Computed values

| Compound | Symmetry | Method | Result |
|---|---|---|---|
| Bi2BaSe4 | Cmcm | r2SCAN+rVV10 | shear modulus of elasticity 21.0 GPa; elastic modulus 55.5 GPa; Poisson's coefficient ν 0.32; density ρ 6.77 g/cc; inverse volume compressibility 51.8 GPa; Ranganathan–Ostoja-Starzewski anisotropy index 0.90 |
| MoCrP | P-62m | r²SCAN | shear modulus of elasticity 84.9 GPa; elastic modulus 224 GPa; Poisson's coefficient ν 0.32; density ρ 7.63 g/cc; inverse volume compressibility 207 GPa; Ranganathan–Ostoja-Starzewski anisotropy index 2.0 |
| Sn4CoMn | I4/m | r²SCAN | shear modulus of elasticity 40.5 GPa; elastic modulus 103 GPa; Poisson's coefficient ν 0.27; density ρ 8.06 g/cc; inverse volume compressibility 74.3 GPa; Ranganathan–Ostoja-Starzewski anisotropy index 0.89 |
| Cr5V4Nb | P4/mmm | r²SCAN | shear modulus of elasticity 60.7 GPa; elastic modulus 159 GPa; Poisson's coefficient ν 0.31; density ρ 6.95 g/cc; inverse volume compressibility 140 GPa; Ranganathan–Ostoja-Starzewski anisotropy index 0.90 |
| ScSb2 | Pnma | r²SCAN | shear modulus of elasticity 36.7 GPa; elastic modulus 93.4 GPa; Poisson's coefficient ν 0.27; density ρ 6.47 g/cc; inverse volume compressibility 68.5 GPa; Ranganathan–Ostoja-Starzewski anisotropy index 0.23 |
| RuPdF6 | R-3 | r²SCAN | shear modulus of elasticity 21.5 GPa; elastic modulus 54.1 GPa; Poisson's coefficient ν 0.26; density ρ 5.09 g/cc; inverse volume compressibility 35.8 GPa; Ranganathan–Ostoja-Starzewski anisotropy index 3.5 |
| Zn5Pt6Mn | Cmmm | r²SCAN | shear modulus of elasticity 70.9 GPa; elastic modulus 190 GPa; Poisson's coefficient ν 0.34; density ρ 15.1 g/cc; inverse volume compressibility 193 GPa; Ranganathan–Ostoja-Starzewski anisotropy index 0.77 |
| LuSe (lutetium monoselenide) | P-6m2 | GGA-PBEsol | shear modulus of elasticity 59 GPa; elastic modulus 145 GPa |